First-principles data

crystal & space group & system & method & result \\
\hline
TiNbB4 & Immm & spin-orbit: if heavy & phonons alone in r²SCAN, at 300 K & intrinsic (phonon-limited) resistivity ρ at 300 K 5.96 uOhm cm; electron MFP at 300 K (r²SCAN, incl. SOC correction if any) 16.2 nm \\
LiTi3N4 & Pm-3m & spin-orbit: if heavy & phonons alone in r²SCAN, at 300 K & intrinsic (phonon-limited) resistivity ρ at 300 K 23.76 uOhm cm; electron MFP at 300 K (r²SCAN, incl. SOC correction if any) 7.0 nm \\
Co2Pt & Immm & - & phonons alone in PBEsol, with the spins held in order, at 300 K & intrinsic (phonon-limited) resistivity ρ at 300 K 3.92 uOhm cm; electron MFP for e-ph scattering ℓe-ph(300 K) 39.7 nm \\
ScHf3 & Cmcm & spin-orbit: if heavy & the Boltzmann equation for a metal (on r²SCAN's electron-phonon coupling, with PBEsol's spin-orbit correction) & intrinsic (phonon-limited) resistivity ρ at 300 K 41.22 uOhm cm; phonon-limited resistivity at 300 K along the most conductive direction (r2SCAN, with any spin-orbit correction) 36.96 uOhm cm; ρ_max/ρ_min over directions (r2SCAN, SOC-corrected where applicable) 1.19; electron MFP at 300 K (r²SCAN, incl. SOC correction if any) 4.7 nm; Drude relaxation time at 300 K (r2SCAN, with any spin-orbit correction) 11.4 fs; r2SCAN square-wire resistivity ρ (w = 8 nm, T = 300 K, any SOC correction included) 53.4 uOhm cm \\